Simulation summary

compound	space group	functional	result
InAlO3	R-3, #148	r²SCAN	cell volume V (hexagonal axes, Z = 6) 315.0 Å³
ordered Ge0.5Si0.5NbSb	P-4m2, #115	HSE	cell volume V 110.2 Å³; number of atoms in the cell 6